PtSe2, sheet, two layers, parallel, Se over a deeper Se; HSEsol; valence band maximum below the vacuum level 5.25 eV
(100) Sr2TiSnO6 surface (I4/m, no. 87), 11.3 Å thick film; DFT-PBE; valence band maximum below the vacuum level 6.20 eV
(11-20) MgHgZn3S5 surface (R3m, no. 160), 7.8 Å thick film; PBE+D3; valence band maximum below the vacuum level 5.94 eV
InGaSeTe, neutral vacancy on the selenium sublattice in a sheet, 36-atom host supercell; DFT-PBEsol (remark: doubtful); valence band maximum below the vacuum level 4.90 eV
(0001) beta-Ge3N4 surface (P63/m, no. 176), 7.7 Å thick film; DFT-PBEsol; valence band maximum below the vacuum level 5.99 eV
YCl3 (C2/m), sheet, 1 layer; r2SCAN+D3(BJ); valence band maximum below the vacuum level 8.75 eV
Pb2SSe (R-3m), (11-20) surface, 4.2 Å film; DFT-PBE; valence band maximum below the vacuum level 4.62 eV
GeS, 2D slab; DFT-PBE; valence band maximum below the vacuum level 4.97 eV
karrooite (MgTi2O5) (Cmcm), (001) surface, 10.0 Å film; DFT-PBE; valence band maximum below the vacuum level 6.15 eV
(100) PbCd2S3 surface (Imm2, no. 44), 8.4 Å thick film; HSE06@PBE; valence band maximum below the vacuum level 5.55 eV
WMoS4, sheet, -1% biaxial strain in its plane; DFT-PBEsol; valence band maximum below the vacuum level 5.83 eV
As2S3 (P-1), sheet, 2 layers; DFT (LDA); valence band maximum below the vacuum level 5.42 eV